Computed values

We ran HSE06 + SOC on electrons in CdO<sub>4</sub>Se (Pmn2<sub>1</sub>, No. 31) and found that its peak τ-scaled power factor σS²/τ at 300 K is 2.5 ×10¹⁰ W/(m K² s), its peak τ-scaled power factor σS²/τ at 600 K is 6.9 ×10¹⁰ W/(m K² s) and its peak τ-scaled power factor σS²/τ at 900 K is 12 ×10¹⁰ W/(m K² s).
We ran r²SCAN on Cu2ZnSnSeS3 (P1) and found that its formation energy relative to the convex hull is 13 meV per atom, its cohesive energy (E<sub>coh</sub>) is 3.53 eV atom⁻¹, its mass density is 4.90 g/cm³ and its formation energy with SOC is -0.544 eV atom⁻¹.